{"compound": "HgZn₅S₅Se", "space_group": "P3m1", "method": "DFT-PBEsol", "unit cell volume (Z = 1) [Å³]": 248.0}
{"compound": "Si₇O₄N₂", "space_group": "P2₁", "method": "DFT-r2SCAN", "unit cell volume [Å³]": 376.5, "number of formula units Z": 2}
{"compound": "Sc-Hf-Ta-Co compound Sc₃Hf₂TaCo₆", "space_group": "Cmmm", "method": "DFT-r2SCAN", "unit cell volume (Z = 2) [Å³]": 372.4}
{"compound": "rocksalt ZnS", "method": "DFT-r2SCAN", "unit cell volume (8 atoms) [Å³]": 129.7}
{"compound": "YMg6Zn6", "space_group": "Immm", "method": "DFT-r2SCAN", "unit cell volume (26 atoms) [Å³]": 473.7}
{"compound": "RbBi₂F₇ (rubidium bismuth fluoride)", "space_group": "Cmmm", "method": "DFT-r2SCAN", "unit cell volume [Å³]": 381.8, "number of formula units Z": 2}
{"compound": "LiF (lithium fluoride)", "method": "r2SCAN+rVV10", "unit cell volume [Å³]": 62.72, "number of formula units Z": 4}
{"compound": "Hf-Ir-Pd compound Hf₂IrPd", "space_group": "C2/m", "method": "DFT-r2SCAN", "unit cell volume (16 atoms) [Å³]": 291.7, "volume per atom [Å³]": 18.23}
{"compound": "RhCuAl4", "space_group": "Cmmm", "method": "DFT-r2SCAN", "unit cell volume [Å³]": 196.5, "number of formula units Z": 2}
{"compound": "Li-Pd-Sn compound LiPd₃Sn₂", "space_group": "P6/mmm", "method": "DFT-r2SCAN", "unit cell volume [Å³]": 118.5, "number of formula units Z": 1}
{"compound": "AgCd₂AlTe₄ (silver cadmium aluminum telluride)", "space_group": "I-42m", "method": "DFT-r2SCAN", "unit cell volume [Å³]": 526.6, "number of formula units Z": 2}
{"compound": "NaS2O3", "space_group": "C2", "method": "r2SCAN+rVV10", "unit cell volume [Å³]": 387.6, "number of formula units Z": 4}
{"compound": "Mg2AuZn", "space_group": "Cmcm", "method": "DFT-r2SCAN", "unit cell volume [Å³]": 286.4, "number of atoms in the cell": 16}
{"compound": "magnesite (MgCO₃)", "method": "B3LYP", "unit cell volume (hexagonal axes, 30 atoms) [Å³]": 285.0}
{"compound": "Na₆SnAs (sodium tin arsenide)", "space_group": "P321", "method": "DFT-r2SCAN", "unit cell volume [Å³]": 664.3, "number of atoms in the cell": 24}
{"compound": "Cu2ScGaSe4", "space_group": "I-42m", "method": "MACE-MPA-0+D3(BJ) (machine-learned potential)", "unit cell volume [Å³]": 362.5, "number of formula units Z": 2}
{"compound": "Sc₂SiTe", "space_group": "R3m", "method": "MS0", "unit cell volume (hexagonal axes) [Å³]": 282.9, "number of formula units Z": 3, "volume per atom [Å³]": 23.57}
{"compound": "Hf₂B₃ (hafnium boride)", "space_group": "Cmcm", "method": "DFT-r2SCAN", "unit cell volume [Å³]": 221.6, "number of formula units Z": 4}
{"compound": "MgHg₃As₁₆ (magnesium mercury arsenide)", "space_group": "P2₁", "method": "DFT-r2SCAN", "unit cell volume [Å³]": 1005, "number of atoms in the cell": 40}
{"compound": "Mg-Rh compound MgRh₂", "space_group": "Fd-3m", "method": "DFT-HSE06", "unit cell volume (24 atoms) [Å³]": 375.6}
{"compound": "TiPdSi2", "space_group": "Pmc21", "method": "PET-OMAD-S (machine-learned potential)", "unit cell volume [Å³]": 115.7, "number of formula units Z": 2}
{"compound": "YC6", "space_group": "Pm-3m", "method": "DFT (LDA)", "unit cell volume (Z = 1) [Å³]": 60.20, "volume per atom [Å³]": 8.600}
{"compound": "NaHgSb (sodium mercury antimonide)", "space_group": "P4/nmm", "method": "DFT (LDA)", "unit cell volume [Å³]": 153.8, "number of atoms in the cell": 6}
{"compound": "SrNdCoO4", "space_group": "I4mm", "method": "DFT-r2SCAN", "unit cell volume (Z = 2) [Å³]": 173.0, "volume per atom [Å³]": 12.36}
{"compound": "LiSb₃O₄Br₂", "space_group": "Amm2", "method": "DFT-r2SCAN", "unit cell volume (20 atoms) [Å³]": 352.6}
{"compound": "WGe₂ (tungsten germanide)", "space_group": "Fddd", "method": "PET-OMat-S (machine-learned potential)", "unit cell volume (24 atoms) [Å³]": 371.9}
{"compound": "Ag-In-Ga compound Ag₉InGa₂", "space_group": "P4/mmm", "method": "DFT-r2SCAN", "unit cell volume (Z = 1) [Å³]": 209.0, "volume per atom [Å³]": 17.42}
{"compound": "r-BS", "space_group": "R-3m", "method": "vdW-DF-cx", "unit cell volume (hexagonal axes, Z = 6) [Å³]": 163.1}
{"compound": "Y₁₆FeW₇O₄₈ (yttrium iron tungsten oxide)", "space_group": "P1", "method": "r2SCAN0", "unit cell volume [Å³]": 918.0, "number of formula units Z": 1}
{"compound": "In3Ga5Al2As2Sb8", "space_group": "Pm", "method": "DFT-r2SCAN", "unit cell volume (20 atoms) [Å³]": 592.5}
{"compound": "Eu-Pd-Ga compound EuPdGa", "space_group": "Pnma", "method": "DFT-PBE", "unit cell volume (Z = 4) [Å³]": 257.0}
{"compound": "Ru-Ni-Ga compound RuNiGa₂", "space_group": "P4/mmm", "method": "DFT (LDA)", "unit cell volume (4 atoms) [Å³]": 49.48}